Calculated properties

ScTiRh₆ (P4/mmm) was studied in r2SCAN, where its width of hyperbolic range equals 0.00 eV and its mean interband ε2 from 800 to 2500 nm equals 56.
Within r2SCAN, Y₄PtAg₃ (P4/mmm) is found to have a width of hyperbolic range of 0.00 eV and a mean interband ε2 from 800 to 2500 nm of 25.
ScCuAu4Zn2 (R-3m) was studied in r2SCAN, where its width of hyperbolic range equals 0.00 eV and its mean interband ε2 from 800 to 2500 nm equals 50.
In4Sn2Bi5 (C2/m) was studied in r2SCAN+rVV10, where its width of hyperbolic range equals 0.00 eV and its mean interband ε2 from 800 to 2500 nm equals 76.